formula  symmetry  method  result
Rb4KH5  R-3m  BEEF-vdW  min. optical phonon freq. at Γ (imag. as negative) 32.56 1/cm
trigonal C₃NbV₅  #157  PET-OMAD-S (machine-learned potential)  min. optical phonon freq. at Γ (imag. as negative) 207.1 1/cm
trigonal ordered Hf₀.₅Ti₀.₅S₂  #164  rVV10  min. optical phonon freq. at Γ (imag. as negative) -74.75 1/cm
tetragonal AgAlMg₂Se₄  #121  DFT-PBEsol  min. optical phonon freq. at Γ (imag. as negative) 42.53 1/cm; average electronic part of the relative permittivity 5.849; average lattice thermal conductivity at 300 K 2.440 W/(m K); lattice contribution to the thermal conductivity normal to the c axis at 300 K 2.472 W/(m K); c-axis lattice thermal conductivity at 300 K 2.376 W/(m K); lattice thermal conductivity (κ_xx + κ_yy + κ_zz)/3 at 300 K with one isotope per element 2.466 W/(m K)